{"formula": "aluminum oxide", "case": "Fe hopping between interstitial positions, θ-phase, q=+3, unpaired electrons: 5", "xc": "DFT-r2SCAN", "remark": "this method missed its lab check", "migration barrier (along [0 1 0]) [eV]": 0.63}
{"formula": "zinc oxide", "case": "Ag hopping between interstitial positions, wurtzite, q=+1", "xc": "DFT-HSE06", "remark": "this method missed its lab check", "migration barrier (within the (0 0 1) plane) [eV]": 0.41}